First-principles data

Compound & Symmetry & Functional & Remark & Static relative permittivity \\
\hline
tetragonal Mn2Na2O3 & P43212, no. 96 & r²SCAN+U and HSE06 & - & 9 \\
cubic cesium hexabromouranate(IV) & Fm-3m, no. 225 & r²SCAN+U and HSE06 & - & 7 \\
orthorhombic Mn2MgSe3 & Immm, no. 71 & r²SCAN and PBEsol+U & - & 23 \\
tetragonal NiMg7O8 & P4/mmm, no. 123 & PBEsol+U & - & 10 \\
monoclinic AlCdSbTe & Cm, no. 8 & DFT-PBEsol & doubtful & 13 \\